Task: estimate the GGA-PBEsol result for Nb$_{2}$O$_{2}$F$_{3}$ (space group C2/c).
Answer: cell volume 358.4 Å³ and number of formula units Z 4

Q: What does PET-OMat-S (machine-learned potential) give for TaNb$_{3}$As$_{2}$P$_{2}$ (space group Pmm2)?
A: The cell volume V (8 atoms) is 135.5 Å³.

Q: What does r²SCAN give for LaAc3Al4O12 (space group R-3m)?
A: The unit cell volume (hexagonal axes, 60 atoms) is 681.6 Å³ and the volume per atom is 11.36 Å³.

Task: estimate the revTPSS result for cubic V$_{3}$Si.
Answer: unit-cell volume 101.3 Å³ and number of formula units Z 2

Task: estimate the PET-OMat-S (machine-learned potential) result for Fe$_{3}$CoB$_{4}$ (space group Pm).
Answer: unit-cell volume 63.27 Å³, number of atoms in the cell 8 and volume per atom 7.908 Å³

Q: What does rVV10 give for C$_{10}$H$_{6}$O$_{6}$ (space group C2/c)?
A: The volume of the conventional unit cell is 869.0 Å³, the number of formula units Z is 4 and the volume per atom is 9.874 Å³.

Task: estimate the PET-MAD-S 1.6 (machine-learned potential) result for Ag$_{2}$I$_{3}$ (space group R-3c).
Answer: volume of the conventional unit cell (hexagonal axes) 969.8 Å³ and number of formula units Z 6

Task: estimate the r²SCAN result for BeGa$_{2}$O$_{4}$ (space group Fd-3m).
Answer: unit cell volume (Z = 8) 501.8 Å³ and volume per atom 8.960 Å³

Task: estimate the r²SCAN result for Ge$_{5}$Te$_{6}$ (space group R-3).
Answer: cell volume (hexagonal axes) 1031 Å³ and number of formula units Z 3

Q: What does r²SCAN give for CrGe$_{2}$ (space group Pnma)?
A: The unit cell volume is 169.9 Å³ and the number of atoms in the cell is 12.

Task: estimate the r²SCAN result for ScTi$_{2}$N$_{3}$ (space group C2/m).
Answer: volume of the unit cell 240.2 Å³, number of atoms in the cell 24 and volume per atom 10.01 Å³

Q: What does r2SCAN+D4 give for Nowotny–Juza LiZnN?
A: The cell volume (12 atoms) is 113.8 Å³.

Q: What does GGA-PBEsol give for Os$_{3}$Si (space group Fm-3m)?
A: The volume of the unit cell is 219.3 Å³, the number of formula units Z is 4 and the volume per atom is 13.70 Å³.

Q: What does PET-OMAD-S (machine-learned potential) give for Pb$_{3}$Sn$_{2}$Se$_{5}$ (space group R-3m)?
A: The volume of the unit cell (hexagonal axes) is 828.0 Å³ and the number of formula units Z is 3.

Q: What does GGA-PBEsol give for HfPd$_{2}$Al (space group P6$_{3}$/mmc)?
A: The volume of the conventional unit cell (Z = 2) is 132.0 Å³.

Q: What does MS1 give for Ag$_{7}$In (space group Fm-3m)?
A: The volume of the unit cell (32 atoms) is 560.4 Å³.

Task: estimate the r²SCAN result for La3Pt2Ge4 (space group C2/m).
Answer: volume of the unit cell (Z = 2) 409.0 Å³

Task: estimate the SevenNet-l3i5+D3(BJ) (machine-learned potential) result for B$_{2}$PSb (space group R3m).
Answer: conventional cell volume (hexagonal axes, Z = 6) 342.3 Å³

Task: estimate the rev-vdW-DF2 result for Zn3HgTe4 (space group R3m).
Answer: unit cell volume (hexagonal axes, 24 atoms) 733.8 Å³

Q: What does r²SCAN give for ordered Hf$_{0.5}$Zr$_{1.5}$Pd (space group P4mm)?
A: The conventional cell volume is 118.9 Å³ and the number of atoms in the cell is 6.

Q: What does rev-vdW-DF2 give for Pt$_{2}$SnPdSe$_{8}$ (space group P-1)?
A: The unit cell volume is 266.7 Å³ and the number of atoms in the cell is 12.

Q: What does HSE give for RbCsI$_{2}$Se$_{6}$ (space group Pm)?
A: The cell volume is 395.6 Å³ and the number of formula units Z is 1.

Q: What does r2SCAN+rVV10 give for K$_{2}$AgSb (space group Cmcm)?
A: The unit cell volume (Z = 4) is 533.3 Å³.

Q: What does r2SCAN+rVV10 give for ZnIn2Te4 (space group I-4)?
A: The unit cell volume is 467.7 Å³ and the number of atoms in the cell is 14.

Q: What does r²SCAN give for TaFeB$_{3}$ (space group Cmcm)?
A: The unit cell volume (Z = 4) is 175.0 Å³ and the volume per atom is 8.750 Å³.

Task: estimate the LDA result for Rh (space group Fm-3m).
Answer: unit-cell volume (4 atoms) 53.16 Å³

Q: What does r²SCAN give for chalcopyrite CuGaSe$_{2}$?
A: The unit cell volume (Z = 4) is 349.0 Å³.

Q: What does GGA-PBEsol give for Nb3C2 (space group P4/mbm)?
A: The cell volume is 118.4 Å³ and the number of atoms in the cell is 10.

Task: estimate the r²SCAN result for ZrSi2 (space group P21/m).
Answer: cell volume (6 atoms) 100.5 Å³

Task: estimate the r²SCAN result for AgCoPd2As2 (space group P-4m2).
Answer: unit cell volume 94.26 Å³ and number of atoms in the cell 6

Q: What does PET-OMat-S (machine-learned potential) give for Co$_{3}$Si$_{2}$ (space group P-3m1)?
A: The unit cell volume is 57.99 Å³, the number of formula units Z is 1 and the volume per atom is 11.60 Å³.

Q: What does revTPSS give for MnPd$_{3}$ (space group P6$_{3}$/mmc)?
A: The conventional cell volume is 115.7 Å³, the number of atoms in the cell is 8 and the volume per atom is 14.46 Å³.